## BiTeS3 (P21/m)
r2SCAN+rVV10 results
magnetic moment: 0.0 μB per atom

## cubic Ag1 Ba2 Ir1 O6 (No. 225)
r²SCAN results
logarithmic derivative of the magnetic moment with respect to volume: -2.22
K: 105 GPa

## cubic Ni7 Re1 (No. 225)
GGA-PBEsol results
single-crystal elastic constant C44: 146.8 GPa
Poisson's ratio ν_H in the Hill approximation: 0.321
longitudinal wave velocity of the polycrystalline aggregate: 5.872 km/s
speed of sound (shear waves, polycrystal): 3.018 km/s
Debye temperature from elastic wave velocities: 453.9 K

## tetragonal As4 Ga2 Si1 Zn1 (No. 121)
r2SCAN+rVV10 results
ρ: 5.06 g/cc
energy above the convex hull of competing phases: 1 meV/atom
E_coh per atom: 3.45 eV atom⁻¹

## tetragonal Cd2 P4 Si1 Sn1 (No. 82), tin-on-silicon antisite defect (SnSi), in the growth regime where the defect forms most readily
r2SCAN with HSE06 band edges results
E_form (E_F at midgap): 0.19 eV

## rhombohedral Cr3 Se8 (No. 148)
r²SCAN results
ρ: 5.69 g/cc
energy above the convex hull of competing phases: 31 meV/atom
E_coh per atom: 3.33 eV atom⁻¹
electronic density of states at the Fermi level N(E_F): 0.02 per eV per atom

## monoclinic N2 O1 Se3 (No. 9)
rev-vdW-DF2 results
enthalpy of formation: 0.4 eV atom⁻¹

## Ba3NdRu2O9 (P63/m)
r²SCAN results
remark: without LO-TO splitting
highest optical phonon frequency at Γ: 788 cm⁻¹

## triclinic Ba2 Cl4 Cu4 O11 Te4 (No. 2)
r²SCAN results
electron band mass: 5.50 m_0

## monoclinic CuSeO4 (cupric selenate) (No. 11)
r²SCAN results
avg. on-site spring constant k of Cu: 185 N/m
avg. on-site spring constant k of Se: 869 N/m
avg. on-site spring constant k of O: 257 N/m

## Ta2Ru3Al (P4/mmm), (101) surface, 11.8 Å film
AM05 results
electronic DOS in a window of about ±0.2 eV centered on the Fermi energy: 0.571 states/eV per atom

## tetragonal Hf2 Mn1 Rh1 (No. 123), (110) facet, 6.7 Å slab
HSE results
remark: doubtful
WF: 4.1 eV

## orthorhombic Ge1 Rh5 Sc6 (No. 71)
GGA-PBEsol results
remark: without LO-TO splitting
highest optical phonon frequency at Γ: 302 cm⁻¹

## rhombohedral Mn2 O12 P3 (No. 148)
r2SCAN+U results
worst-axis ρ_0λ: 148 ×10⁻¹⁶ Ω m²
spin polarization of the current: -100 %

## Cs3Sc3TiS8 (R-3m)
r2SCAN+rVV10 shifted to the HSE06 gap results
n_⊥c (λ = 589 nm): 3.02
n (E ∥ c, λ = 589 nm): 2.46

## rhombohedral B9 Ba1 Na1 O15 (No. 161)
r2SCAN + spin-orbit coupling results
magnitude of the valence-band spin splitting: 0.00 meV
spin-splitting energy ΔE (CB): 0.00 meV